Simulation summary

- RbPbFeBr5 (space group C2/c): r2SCAN+U+rVV10 E(VB) − E(VB−1) in the spin channel of the valence-band maximum 0.05 eV
- V2P3O10 (space group P21/m): r2SCAN+U E(VB) − E(VB−1) in the spin channel of the valence-band maximum 0.05 eV
- orthorhombic BaVS3 (space group Cmc2_1): DFT (r2SCAN) E(VB) − E(VB−1) in the spin channel of the valence-band maximum 0.06 eV
- SrCaMnSe3 (space group Cmcm): r2SCAN+rVV10 E(VB) − E(VB−1) in the spin channel of the valence-band maximum 0.00 eV
- KNaMnO2 (space group Cccm): r2SCAN+U E(VB) − E(VB−1) in the spin channel of the valence-band maximum 0.00 eV
- SnVCl6 (space group P-31c): r2SCAN+U+rVV10 E(VB) − E(VB−1) in the spin channel of the valence-band maximum 0.00 eV
- Ba2BeUS5 (space group Cmc21): r2SCAN+rVV10 E(VB) − E(VB−1) in the spin channel of the valence-band maximum 0.00 eV
- AmTiSiO5 (space group Cc): r2SCAN+U E(VB) − E(VB−1) in the spin channel of the valence-band maximum 0.18 eV